Calculated properties

compound; space group; theory; remark; result
PtSi; Pm-3m; rVV10; -; "unit-cell volume 30.20 Å³; number of formula units Z 1"
V6CrGe; Pm-3; DFT (PBEsol); -; "unit cell volume 102.2 Å³; number of atoms in the cell 8"
Ta2W4Mo; Cm; PET-OMat-S (machine-learned potential); -; "unit cell volume (14 atoms) 232.4 Å³; volume per atom 16.60 Å³"
Tl3CeSb2Se6; C2/m; r2SCAN+rVV10; -; "volume of the conventional unit cell 700.3 Å³; number of formula units Z 2"
Sc2Cr4Ga3N3; C2/c; DFT (r2SCAN); -; conventional cell volume (Z = 4) 613.4 Å³
TiFeAs; P4/nmm; DFT (PBEsol); -; "cell volume V 80.58 Å³; number of formula units Z 2"
Mn2Fe4Co; R3m; MEAM (force field); -; conventional cell volume (hexagonal axes, Z = 3) 248.9 Å³
Mg4CdFe3P16O48; P-1; r2SCAN+U; -; "volume of the conventional unit cell 877.7 Å³; number of formula units Z 1; volume per atom 12.19 Å³"
Pb2SnIF5; Cm; DFT (r2SCAN); -; unit cell volume (18 atoms) 362.5 Å³
CaPdGe3; Pm-3n; DFT (PBEsol); -; conventional cell volume (Z = 8) 748.8 Å³
ZrMo3Si4; Pmm2; PET-OMat-S (machine-learned potential); doubtful: it relaxed to a cell whose proportions differ from the given one's by over 8%; volume of the unit cell (8 atoms) 127.0 Å³
MnCu3AlB; Aem2; DFT (r2SCAN); -; "volume of the unit cell 297.8 Å³; number of atoms in the cell 24; volume per atom 12.41 Å³"